DFT results

zincblende gallium(III) antimonide was studied in LDA, where its volume of the conventional unit cell (8 atoms) equals 221.2 Å³.
InGa4P5 (#44) was studied in PBE, where its volume of the conventional unit cell equals 437.6 Å³ and its number of formula units Z equals 2.
LaBi2O4Cl (#123) was studied in SevenNet-l3i5 (machine-learned potential), where its volume of the conventional unit cell equals 146.8 Å³ and its number of atoms in the cell equals 8.
La3ScS6 (#58) was studied in r²SCAN, where its volume of the conventional unit cell equals 948.0 Å³, its number of formula units Z equals 4 and its volume per atom equals 23.70 Å³.
Within r²SCAN, Ag12GaAl6 (#148) is found to have a volume of the conventional unit cell (hexagonal axes, Z = 3) of 941.1 Å³.
Within PBEsol, zirconium orthogermanate (#22) is found to have a volume of the conventional unit cell (Z = 4) of 299.0 Å³.
TaNiB2 (Pnma) was studied in r²SCAN, where its volume of the conventional unit cell (Z = 4) equals 151.8 Å³.
CaCuAl (#62) was studied in r²SCAN, where its volume of the conventional unit cell equals 236.5 Å³ and its number of formula units Z equals 4.